Computed values

* francium lithium cobalt fluoride Fr2LiCoF6 (C2/m): r2SCAN+U b-axis hole mass mh,b 5.8 m_e, hole effective mass at 9° from the a axis 14 m_e, hole eff. mass (9° from ab-plane normal) 46 m_e
* Hf4S3Se2Te3 (P3m1): SCAN+rVV10 electronic density of states near the Fermi level (within about 0.4 eV) 0.351 states/eV per atom
* palladium copper indium phosphide Pd4CuInP (P4/mmm): r2SCAN reflectivity at 450 nm 54 %, reflectivity at 550 nm 59 %, reflectivity at 633 nm 55 %, reflectivity at 650 nm 55 %
* calcium copper germanide Ca2CuGe6 (Amm2): r2SCAN ωp 5.07 eV, root mean square (RMS) electron velocity on the Fermi surface 7.99 ×10⁵ m/s, figure of merit ρ0λ 16.9 ×10⁻¹⁶ Ω m², min. plasma freq. 1.56 eV, largest principal value of ωp 6.29 eV, product of bulk resistivity and mean free path (ρ0λ) along the optimal axis 11.0 ×10⁻¹⁶ Ω m²
* LaFe2AmO6 (Pmn21): r2SCAN+U computed bandgap 0.47 eV
* calcium tin selenide CaSn2Se3 (Immm): HSE06 lowest zone-center optical phonon frequency (negative if imaginary) -41.99 cm⁻¹
* lanthanum hafnium oxide La2HfO5 (Pnma): r2SCAN average longitudinal optical (LO) phonon energy 63 meV
* La2PtZn7 intermetallic (P-4m2): r2SCAN principal EFG component Vzz at the La site -3.58 ×10²¹ V/m², La quadrupolar asymmetry parameter ηQ 0.52, abs(CQ) for La 17.8 MHz, max. NQR freq. (La) 3.71 MHz
* Ra2CeNbO6 (C2/m): HSE06 computed smallest valence-to-conduction band separation at the same k-point 1.97 eV
* calcium copper gallium silicide Ca2Cu4GaSi3 (P-4m2): r2SCAN average volume per atom 16.2 Å³/atom
* monolayer hafnium diselenide on a purple plague (111) electrode: r2SCAN+rVV10 Wad (unrelaxed) 0.672 J m-2, vertical distance between the monolayer and the surface 2.53 Å, contact work function 4.47 eV, ΔE_vac on adding the sheet 0.404 eV
* bcc Ar: r2SCAN+D3(BJ) (remark: doubtful) hole effective mass mh* harmonically averaged over directions 2.878 m_e